Computed values

hybrid DFT (HSE06) run on MoTeO₆ in R3̄ finished: unit cell volume (hexagonal axes) = 294.2 Å³, number of atoms in the cell = 24
DFT (r2SCAN) run on Li₂SrSe₂ in P3̄m1 finished: unit cell volume = 116.8 Å³, number of formula units Z = 1
DFT (r2SCAN) run on Ta₉C₂N₇ in R3̄m finished: unit cell volume (hexagonal axes, 54 atoms) = 585.4 Å³, volume per atom = 10.84 Å³
DFT-LDA run on MoSSe in P6̄m2 finished: unit cell volume = 109.3 Å³, number of formula units Z = 2
DFT (r2SCAN) run on BaLuF₅ in C2/c finished: unit cell volume (Z = 4) = 579.0 Å³
r2SCAN-L run on HfCuGa₂ in P4/mmm finished: unit cell volume (4 atoms) = 62.74 Å³, volume per atom = 15.69 Å³
PET-MAD-S 1.6 (machine-learned potential) run on YScCTe in P6₃mc finished: unit cell volume = 161.8 Å³, number of formula units Z = 2, volume per atom = 20.23 Å³
MACE-MPA-0 (machine-learned potential) run on Zn₂Ta₂O₇ in Fd3̄m finished: unit cell volume = 1104 Å³, number of formula units Z = 8, volume per atom = 12.54 Å³
DFT (r2SCAN) run on InGa₄AsSb₄ in R3m finished: unit cell volume (hexagonal axes) = 865.8 Å³, number of formula units Z = 3
DFT (PBE) run on PdNiSn₂ in P3̄m1 finished: unit cell volume = 76.16 Å³, number of formula units Z = 1, volume per atom = 19.04 Å³
DFT (r2SCAN) run on W2Cr4GeSi in P4/mmm finished: unit cell volume = 105.3 Å³, number of formula units Z = 1
r2SCAN+SOC run on Na₂CuSnCl₆ in R3 finished: unit cell volume (hexagonal axes) = 716.0 Å³, number of atoms in the cell = 30